Task: estimate the HSE06 result for Ba$_2$PdSi in R3m, no. 160.
Answer: calculated band gap 0.00 eV